DFT results

Formula, Symmetry, System, lab value, Theory, Calculated E_gap [eV]
WIrCsO6, Imma, -, -, HSE, 0.97
Ga2InScN4, C2/m, -, -, TASK, 2.56
Cd5OS4, I-4m2, -, -, HSE, 1.74
ZrCd4Ag8Si3S16, I-4m2, -, -, r²SCANh, 2.01
Ni2AuAg3, P4/mmm, -, -, optB86b-vdW+SOC, 0.00
InS, Pnnm, -0.5% biaxial strain in the (001) plane, "unstrained InS (orthorhombic, Pnnm): band gap 2.07 eV (4.2 K)", vdW-DF2, 1.16
Ba2SbI, R-3m, -, -, r²SCAN+rVV10, 1.19
AlMgON, Pca21, -, -, HSE, 4.33
Sn3TlLi6, P21/m, -, -, r²SCAN, 0.00
Fe2O2F5, Imma, -, -, HSE, 0.85
Al5N3As2, R3m, -, -, HISS, 0.00
C18H18N4O6, P1, -, -, HSE, 2.50
Ag2ICl4, C2/m, -, -, HSE, 0.00
Fe6Ge2Si, P-62m, -, -, r²SCAN, 0.00
OsScCaO6, P-31c, -, -, r²SCAN, 0.00
NpCuLi2Se4, P2/m, -, -, HSE, 0.00